C4Hf3Nb (Pm-3m)
functional: r²SCAN
density: 11.56 g/cm³
energy above competing phases: 9 meV/atom
cohesive energy: 8.01 eV/atom
states at Fermi level: 0.19 per eV per atom

Au3IrOF4 (C2)
functional: r²SCAN
density: 10.62 g/cm³
energy above competing phases: 49 meV/atom
cohesive energy: 3.56 eV/atom
states at Fermi level: 0.11 per eV per atom

Ba3PbS4 (Pm-3m)
functional: r2SCAN+rVV10
density: 5.00 g/cm³
energy above competing phases: 17 meV/atom
cohesive energy: 4.75 eV/atom

L12 TiAl3 (Pm-3m)
functional: r²SCAN
density: 3.45 g/cm³
energy above competing phases: 33 meV/atom
cohesive energy: 4.27 eV/atom
states at Fermi level: 0.55 per eV per atom
measured: TiAl3 (I4/mmm): density 3.35 g/cm³

Ba2O5Ti2 (P4/mmm)
functional: r2SCAN+U
density: 5.75 g/cm³

GeNbTc2 (Fm-3m)
functional: r²SCAN
density: 10.03 g/cm³
energy above competing phases: 13 meV/atom
cohesive energy: 6.02 eV/atom
states at Fermi level: 0.59 per eV per atom

At2Br (C2)
functional: r2SCAN+rVV10
density: 6.65 g/cm³
formation energy with spin-orbit coupling: -0.122 eV/atom

calcite-type BO3V (R-3c)
functional: r2SCAN+U+rVV10
density: 4.08 g/cm³
energy above competing phases: -44 meV/atom

LuMoO3 (P21/c)
functional: r²SCAN
density: 8.93 g/cm³
energy above competing phases: -13 meV/atom
cohesive energy: 6.61 eV/atom

Mn12N5Ti12 (F-43m)
functional: r²SCAN
density: 5.86 g/cm³
cohesive energy: 4.83 eV/atom
states at Fermi level: 0.66 per eV per atom

Y4FeAs4O (I4mm)
functional: r2SCAN+rVV10
density: 5.69 g/cm³
energy above competing phases: 47 meV/atom
cohesive energy: 5.59 eV/atom
states at Fermi level: 0.25 per eV per atom

CCuLi2NaO7P (P21/m)
functional: r2SCAN+U
density: 3.12 g/cm³
energy above competing phases: 31 meV/atom

La2MnNiO6 (P21/c)
functional: r2SCAN+U
density: 6.93 g/cm³
energy above competing phases: -49 meV/atom

AlBIr2 (Cmcm)
functional: r²SCAN
density: 14.35 g/cm³
mean distance to the nearest neighbour: 2.290 Å
lattice constant a: 2.873 Å
lattice constant b: 12.09 Å
lattice constant c: 5.626 Å
mean distance from the Al site to its 13 nearest neighbours: 2.709 Å

La2AgCd3 (P-6m2)
functional: GGA-PBEsol
density: 8.144 g/cm³
mean distance to the nearest neighbour: 2.996 Å
lattice constant a: 5.007 Å
lattice constant c: 6.790 Å
mean distance from the Cd site to its first shell of neighbours: 3.170 Å

C3O2 (I-4m2), no spin
functional: r2SCAN+rVV10
density: 3.24 g/cm³
cohesive energy: 6.03 eV/atom